DFT results

Task: estimate the DFT (r2SCAN) result for SrPd2SnP in #129.
Answer: electrons per atom (filled shells, Pd 4d) 9.3, band centre from the Fermi level (filled shells, Pd 4d) -3.44 eV, electrons per atom (filled shells, Sn 5s) 1.4, band centre from the Fermi level (filled shells, Sn 5s) -7.62 eV, electrons per atom (filled shells, Sn 5p) 2.9 and band centre from the Fermi level (filled shells, Sn 5p) -3.22 eV

Q: What does DFT (r2SCAN) give for AgPS3 in #12?
A: The vibrational free energy (50 K) is 42 meV/atom, the vibrational free energy (100 K) is 37 meV/atom, the vibrational free energy (200 K) is 17 meV/atom, the vibrational free energy (298 K) is -12 meV/atom, the vibrational free energy (600 K) is -143 meV/atom and the vibrational free energy (1000 K) is -373 meV/atom.

Q: What does hybrid DFT (HSE06) give for Sr2Sc2O5 in #123 (-2% [100] uniaxial strain)?
A: The lattice constant c is 7.892 Å, the density is 4.394 g/cm³, the mean distance to the nearest neighbour is 2.178 Å, the shortest distance from Sc to its first shell of neighbours is 1.961 Å, the longest distance from Sc to its first shell of neighbours is 2.085 Å and the mean transverse strain is 1.007 %.

Q: What does r²SCAN+rVV10 give for La8P3NTe4 in R-3m?
A: The reflectance (450 nm) is 26 %, the reflectance (550 nm) is 27 %, the reflectance (633 nm) is 21 % and the reflectance (650 nm) is 20 %.

Q: What does DFT (r2SCAN) give for Sr2SiB2O7 in #113?
A: The magnetic moment is 0.00 μB/atom.

Task: estimate the DFT (r2SCAN) result for CaGa6 in P4/mmm.
Answer: electrons per atom (filled shells, Ga 4s) 1.0, band centre from the Fermi level (filled shells, Ga 4s) -6.83 eV, electrons per atom (filled shells, Ga 4p) 2.2 and band centre from the Fermi level (filled shells, Ga 4p) -3.67 eV

Q: What does DFT (r2SCAN) give for Ac3Ga6O14 in #150?
A: The electrons per atom (filled shells, Ac 5f) is 0.4, the band centre from the Fermi level (filled shells, Ac 5f) is -1.97 eV, the electrons per atom (filled shells, O 2p) is 4.9 and the band centre from the Fermi level (filled shells, O 2p) is -1.79 eV.

Q: What does r²SCAN shifted to the HSE06 gap give for barium phosphate in #14?
A: The onset of direct absorption at 1 per μm is 6.80 eV, the theoretical onset above band gap is 0.97 eV, the onset of direct absorption at 10 per μm is 7.37 eV, the direct absorption at 589 nm is 0.00 per μm and the efficiency of an ideal solar cell 0.5 μm thick by direct absorption is 0.0 %.

Q: What does DFT (r2SCAN) give for Ti5Si4 in #92 (temperature: 300 K)?
A: The cubic forces at classical thermal displacements percent of harmonic is 13, the four phonon percent of heat carrying phonons scattering is 2 and the tunnelling percent of conductivity is 4.

Q: What does DFT (r2SCAN) give for Cd5SSe4 in R3m?
A: The density is 5.372 g/cm³, the mean distance to the nearest neighbour is 2.621 Å, the lattice constant a is 4.300 Å, the lattice constant c is 52.70 Å and the mean distance from the Cd site to its 4 nearest neighbours is 2.634 Å.

Task: estimate the HSE12s result for FePdAl2 in P4/mmm (on the lattice of FeNiAl2).
Answer: lowest optical phonon at the zone centre (negative if imaginary) 185.4 cm⁻¹

Task: estimate the r²SCAN, for the best-conducting or the mean polarisation result for CaCdPb in #189 (remark: above a zero of ε1 at 0.34 eV that is too damped to count).
Answer: energy of the lowest plasmon for the best-conducting or the mean polarisation 10.64 eV

Task: estimate the DFT (r2SCAN) result for ScCoRhSn in #216.
Answer: states at the Fermi level 0.28 per eV per atom

Task: estimate the DFT (r2SCAN) result for V4RuRh4 in I4/mmm.
Answer: field gradient Vzz (V) -1.72 ×10²¹ V/m², field gradient's asymmetry (V) 0.02, quadrupole coupling size (V) 2.16 MHz, highest NQR line (V) 0.462 MHz, field gradient Vzz (Ru) -6.06 ×10²¹ V/m² and field gradient's asymmetry (Ru) 0.08

Q: What does r²SCAN+D3(BJ) give for SnPtSSe3 in #8?
A: The lattice constant a is 11.71 Å, the lattice constant b is 3.738 Å, the lattice constant c is 6.430 Å, the density is 7.008 g/cm³, the mean distance to the nearest neighbour is 2.492 Å and the β of the conventional cell is 101.2 °.

Q: What does DFT (r2SCAN) give for Y3CoCu2 in #62?
A: The formation energy is -0.13 eV/atom.